| compound | space group | system | method | remark | result |
|---|---|---|---|---|---|
| Y2NiCu3Ga4 | P-4m2 | - | r²SCAN | - | Im ε_inter at ħω = 0.5 eV 78; Im ε_inter at ħω = 0.75 eV 42; Im ε_inter at ħω = 1 eV 28; Im ε_inter at ħω = 1.25 eV 19; Im ε_inter at ħω = 1.5 eV 20; Im ε_inter at ħω = 2 eV 9.7 |
| Ca8P5Se | I-4 | - | r²SCAN | - | unscreened intraband plasma energy 1.64 eV; ħω of the lowest plasmon 14.82 eV; percentage of solar radiation absorbed by an opaque slab 75 %; daylight transmission at 10 nm thickness 82 %; spectral extent of optical hyperbolicity 0.00 eV; mean imaginary dielectric constant ε₂ due to interband transitions at wavelengths of 800 to 2500 nm 4.0 |
| Hg2Mg3S4Se | R3m | shear strain of +4.5% between the [11-20] and [0001] directions | HSE12 | - | calculated Eg (direct) 1.798 eV |
| Na3BiNp2Se6 | C2/m | - | r2SCAN+rVV10 | - | effective electron mass at 17° to the a* axis 1.1 m_e; effective mass of electrons along the crystallographic b axis 1.3 m_e; electron effective mass along a direction 17° from [001] 2.9 m_e |
| Cs2Zn3PuF12 | R-3m | - | r²SCAN | - | distance to the convex hull 35 meV/atom; E_coh 4.13 eV per atom; mass per unit volume 5.21 g/cm^3; formation energy with SOC -3.032 eV per atom |
| uzonite (As4S5) | - | - | r2SCAN+rVV10 | - | second-order elastic constant C11 21.9 GPa; second-order elastic constant C12 9.4 GPa; second-order elastic constant C13 10.6 GPa; second-order elastic constant C22 20.2 GPa; second-order elastic constant C23 11.1 GPa; second-order elastic constant C33 25.9 GPa |
| C15 UIr2 | - | - | r²SCAN | - | EFG tensor eigenvalue Vzz for U 0.00 ×10²¹ V/m² |
| SnB2O3F2 | P31m | - | r²SCAN | - | switching energy barrier ΔE (upper limit) 176 meV/atom; polar double-well depth (upper bound) 162 meV/atom; upper bound on the ideal switching field 51.7 MV/cm; E_nonpolar − E_polar 162 meV/atom |
| C8H18N3OP | P-1 | - | HSE | - | calculated band gap Eg 6.56 eV |
| AuIn5Se8 | F-43m | - | r2SCAN+rVV10 | may be too low, without LO-TO splitting | max. phonon frequency 233 1/cm |
| amorphous Si63Al16B14Zr7 oxide | - | - | r2SCAN+rVV10 | a learned potential made the glass | harmonic vibrational heat capacity per unit mass at 100 K 0.265 J g⁻¹ K⁻¹; harmonic vibrational heat capacity per unit mass at 150 K 0.408 J g⁻¹ K⁻¹; harmonic vibrational heat capacity per unit mass at 200 K 0.529 J g⁻¹ K⁻¹; harmonic vibrational heat capacity per unit mass at 250 K 0.630 J g⁻¹ K⁻¹; harmonic vibrational heat capacity per unit mass at 300 K 0.715 J g⁻¹ K⁻¹; harmonic vibrational heat capacity per unit mass at 400 K 0.846 J g⁻¹ K⁻¹ |
| BaCaAg4In2 | R-3m | - | r²SCAN | - | average Ba Bader charge 1.27 e; average Ca Bader charge 1.41 e; average Ag Bader charge -0.63 e; average In Bader charge -0.07 e |
| Na2MoO2F4·H2O | P212121 | - | HSE | - | calculated minimum direct band gap 5.38 eV; calculated band gap with SOC 5.34 eV |
| Ca2Pd6As2P3 | I4/mmm | - | r²SCAN | - | average Ca Bader charge 1.43 e; average Pd Bader charge -0.17 e; average As Bader charge -0.35 e; average P Bader charge -0.39 e |
| MgFe2O3 | C2/m | under an applied pressure of 4.5 GPa | optB88-vdW | not the ground state | net magnetic moment μ 0.00 Bohr magnetons per atom |
| InGaF6 | R-3 | - | r²SCAN | - | specific heat cv at 298 K 0.554 J g⁻¹ K⁻¹ |
| C15 NdMg2 | - | - | r²SCAN | - | Nd-5d N(EF) per eV per Nd atom 1.94 |
| Hf4NiGa | I422 | - | r²SCAN | - | density of states at the Fermi level 0.99 per eV per atom |
| Ni2IrGe | P4/mmm | - | r²SCAN | - | V/N 12.3 Å^3/atom |
| Ti3Te4 | C2/m | - | r2SCAN+rVV10 | - | net magnetic moment μ 0.05 Bohr magnetons per atom |
| high-pressure orthorhombic FeP4 | - | - | r²SCAN | - | energy separation between the two highest valence bands 0.36 eV |
| Cd3BeTe4 | P-43m | F on Te's site | r2SCAN+rVV10 with HSE06 band edges | - | zero-phonon line energy E_ZPL for capture of a hole by the defect with charge 0 1.33 eV; relaxation energy E_rel (hole capture, initial charge 0) 1.22 eV; average vibrational quantum for hole capture by a center of charge 0 13 meV; Huang–Rhys factor (lower bound) for hole capture in the 0 charge state 90.8; classical activation barrier to radiationless hole capture at a centre of charge 0 0.00 eV |
| In4GaN3As2 | R3m | - | HSE | - | density of states within about 0.2 eV of the Fermi energy 0.116 states/eV per atom |
| CdInPS | R3m | V_{S} | r2SCAN+rVV10 with HSE06 band edges | - | trap level Et − Ev (2+/0) 0.56 eV; trap depth Ec − Et (2+/0) 1.02 eV |